Computed values

tetragonal B1 Cu1 S2 [No. 122], wavelength: 355, thickness: 2000, diameter: 80, bias: 5, gap: HSE06, bands: semilocal | HSE06, without spin-orbit coupling | calculated photodiode E$_{g}$: 2.76 eV
rhombohedral B5 Dy9 S21 [No. 146] | HSE06, without spin-orbit coupling (remark: 4f levels left out) | calculated photodiode E$_{g}$: 2.34 eV
Er3ScS6 [P21/m] | HSE06, without spin-orbit coupling (remark: 4f levels left out) | calculated photodiode E$_{g}$: 1.78 eV